Computed values

Formula & Space group & Method & Remark & Result \\
\hline
CaGa₂Sb₂ & R3̄m & DFT-r2SCAN & - & net magnetic moment 0.00 μB/formula unit \\
CoWO₄(CO₂) & C2/m & r²SCAN+U+rVV10 & the magnetic order is undecided & total spin moment per formula unit 2.8 μB \\
CuAuAl2Te4 & I-42m & DFT-HSE06 & - & total magnetic moment 0.00 μB per formula unit \\
Y₂InGa₃O₉ & P6₃cm & DFT-r2SCAN & - & net moment 0.00 μB/formula unit \\
LaSeI & P2₁/c & DFT-PBE & - & total magnetic moment per formula unit 0.00 μB \\
Ca₄Nb₂O₉ & P3 & DFT-r2SCAN & - & total spin moment 0.00 μB per formula unit \\
Ag₂CdGeO₄ & Pbcn & DFT-r2SCAN & - & magnetic moment 0.00 μB per formula unit \\
V₄O₅F₇ & P2₁ & r²SCAN+U & - & total spin moment 0.00 μB per formula unit \\